orthorhombic MgSiN2(010) deposited on rhombohedral GaF3(01-12)
functional: r²SCAN+rVV10
work of interfacial separation: 2.11 J m⁻²
shortest interatomic distance across the interface: 1.73 angstrom
dipole-induced potential shift at the interface: -2.60 eV